cubic K₂TaVO₆ (Fm3̄m, cubic) | PET-OMAD-S (machine-learned potential) | volume of the conventional unit cell: 467.1 Å³ | number of atoms in the cell: 40 | volume per atom: 11.68 Å³
LiZrCl4 (P2/m) | HSE06+D3 | volume of the conventional unit cell: 260.8 Å³ | number of atoms in the cell: 12 | volume per atom: 21.73 Å³